Computed values

When CoNi3Be4 (#229) is calculated with r²SCAN+rVV10, the G is 143 GPa and the E is 349 GPa. We ran r²SCAN+U on Ba4Cr2WMoO12 (#166) and found that its average electron effective mass is 1.80 mₑ.